Calculated properties

[SevenNet-0 (machine-learned potential)] CdZn7S5Se3 in P3m1: lowest optical phonon at the zone centre (negative if imaginary) = 25.78 cm⁻¹
[SCAN] monoclinic Zr2I4BrCl in Pm, monoclinic (remark: doubtful: it includes the strain energy of another functional's geometry): formation energy = -1.48 eV/atom